Calculated properties

LAK predicts that Nb3TaN4 (P-6m2, No. 187) (uniaxial strain ∥ [0001]: +1.5%) (remark: doubtful) has a N(E) within ~0.2 eV of E_F of 0.038 states/eV per atom. r²SCAN predicts that Pd6Lu2BH (Fm-3m, No. 225) has a volume per atom of 14.6 Å³ per atom. r²SCAN gives the orthorhombic Ni2Si(012) surface (spin-unpolarized) a surface energy σ of 2.13 J/m2. r²SCAN gives RbAsS2 (Cc, No. 9) a mass per unit volume of 2.88 g cm⁻³, an E_compound − E_competing phases of 32 meV/atom and a cohesive energy (E_coh) of 3.12 eV atom⁻¹. r²SCAN predicts that BiGaB2O6 (C2, No. 5) has a net magnetization of 0.00 Bohr magnetons per atom. r2SCAN+rVV10 predicts that cubic Rb3Bi (Fm-3m) has a volume per atom of 44.0 Å³ per atom. PBEsol, harmonic predicts that LaC6 (R-3m, No. 166) (element: La) has a softest optical mode frequency at q = 0 in GGA-PBEsol (negative if unstable) of 106 1/cm, a highest Γ-point phonon frequency without LO-TO splitting (PBEsol) of 1533 1/cm, a minimum phonon wavenumber over wave vectors that double the unit cell (DFT-PBEsol, negative when imaginary) of 45 1/cm, a most negative phonon frequency (PBEsol, 0 if no imaginary modes) of 0 1/cm, an upper edge of the PBEsol phonon spectrum of 1539 1/cm and a mean vibrational frequency calculated with the PBEsol functional of 750 1/cm. r²SCAN predicts that In3TlSr (I-4m2, No. 119) has a mass per unit volume of 7.03 g cm⁻³, a cohesive energy (E_coh) of 2.56 eV atom⁻¹ and an electronic density of states at the Fermi level N(E_F) of 0.181 per eV per atom. r²SCAN predicts that LiFe3O5 (P21) has a largest local moment of 3.49 μ_B, a net magnetization of 0.00 T and an energy gain of the FM state over the most stable alternative spin configuration of -421 meV per magnetic atom. phonons alone in r2SCAN, at 300 K gives InPt3 (I4/mmm, No. 139) an electron MFP at 300 K from r²SCAN of 6.9 nm. r2SCAN+rVV10 gives RbPd2Se3 (R-3m) (remark: without LO-TO splitting) a highest-frequency Γ mode without LO–TO splitting of 244 1/cm. PBE predicts that K4Mn3F12 (I4/mmm) has a largest local moment of 3.61 μ_B, a net magnetization of 0.00 T and an energy gain of the FM state over the most stable alternative spin configuration of -13 meV per magnetic atom. r²SCAN gives Cu3Na2KP2 (R-3m, No. 166) (temperature: 300, carriers: electrons, doping: 19) an ε_inf specified in the AMSET settings of 10.0, a static dielectric constant ε_s (AMSET input) of 14.2, an effective energy of the polar optical phonons of 24 meV and an AMSET input longitudinal modulus of 71 GPa. G₀W₀@r2SCAN gives NaLuSi (F-43m) a smallest vertical quasi-particle gap at the G₀W₀ level with an r²SCAN reference of 1.19 eV and an E_g,dir − E_g (G0W0 on r2SCAN) of 0.00 eV. DD-r2SCANH with spin-orbit coupling predicts that InLuPbS4 (Pnma, No. 62) has an energy by which the lowest direct gap exceeds the band gap with the DD-r2SCANH functional of 0.41 eV. r2SCAN+rVV10 predicts that Pt2OCl2 (I41/amd, No. 141) has a mass per unit volume of 7.79 g cm⁻³ and a cohesive energy (E_coh) of 3.99 eV atom⁻¹. r2SCAN+U predicts that V2NaO4 (C2/c, No. 15) has a mass per unit volume of 3.80 g cm⁻³ and an E_compound − E_competing phases of 44 meV/atom. PBEsol gives zinc-blende AlP (F-43m) a modulus of rigidity (Hill average) of 45.88 GPa, a VRH-averaged elastic modulus E of 117.1 GPa, a C11 of 128.3 GPa, a C12 of 66.47 GPa, a C44 of 59.77 GPa and a maximum zone-centre vibrational frequency of the computational cell of 433.9 1/cm. LDA gives CdKAs (P4/nmm, No. 129) a volume per atom of 25.4 Å³ per atom. PBE gives Ga3Pt2 (P-3m1, No. 164) (fixed Pt2Al3 cell) a N(E) within ~0.2 eV of E_F of 0.229 states/eV per atom. PET-OMAD-S (machine-learned potential) gives PtNa2H4 (I4/mmm, No. 139) (ε_biax = +2% in the (001) plane, all other strains zero) a strain energy per atom of 1.995 meV/atom and an average in-plane normal stress (+ tensile, − compressive) of 1.195 GPa. r2SCAN+U predicts that FeH2B2O5 (Cm) has a volume per atom of 8.2 Å³ per atom. HSE06 gives KBrO3 (R3m, No. 160) a calculated smallest direct gap of 5.19 eV. r²SCAN gives Mg3MnS4 (Pm-3m) a mass per unit volume of 3.03 g cm⁻³, an E_compound − E_competing phases of 11 meV/atom and a cohesive energy (E_coh) of 4.05 eV atom⁻¹. r²SCAN gives AlMgTh (I4/mmm, No. 139) a calculated electronic band gap of 0.00 eV. PBE predicts that Be2CaCS (P3m1, No. 156) (biaxially strained by +2.4% in the (0001) plane) has a minimum optical phonon frequency ω_min at the Γ point (imaginary modes negative) of 168.5 1/cm and a one-third of the trace of the high-frequency dielectric tensor of 7.196. r²SCAN predicts that Na2Zn5Sc2S9 (P3m1) has a mass per unit volume of 3.49 g cm⁻³, an E_compound − E_competing phases of 18 meV/atom and a cohesive energy (E_coh) of 3.88 eV atom⁻¹. r2SCAN+rVV10 with independent particles and HSE06's gap, where absorption reaches 1 per μm gives AuKS2 (C2/m, No. 12) (gap: HSE06, wavelength: 450, thickness: 500) (remark: by direct transitions alone, 1.11 eV above the indirect gap) a photon energy at which the absorption coefficient reaches 1 μm⁻¹ of 2.63 eV. VASP (PBEsol) gives GaAs grown in a hydrogen ambient (10^−1 bar, 720 °C, anion share 0.75) with Be at a doping level of 10^19.9 cm⁻³ and given a post-growth anneal at 550 °C a log10 of the hole concentration in cm⁻³ of 19.90, a decimal logarithm of the compensation charge density in cm⁻³ of 15.1, a log₁₀ solid solubility (cm⁻³) of 20.71 and a thermodynamic supersaturation of -0.440 eV. r²SCAN predicts that CuBS2 (I-42d, No. 122) has a mass per unit volume of 4.09 g cm⁻³, an E_compound − E_competing phases of -16 meV/atom and a cohesive energy (E_coh) of 4.44 eV atom⁻¹. r²SCAN predicts that Ga7Zr9 (P312, No. 149) has a mass per unit volume of 6.83 g cm⁻³, a cohesive energy (E_coh) of 4.99 eV atom⁻¹ and an electronic density of states at the Fermi level N(E_F) of 0.63 per eV per atom. PBEsol predicts that TaMoN2 (P-6m2) has a formation energy of -0.87 eV atom⁻¹.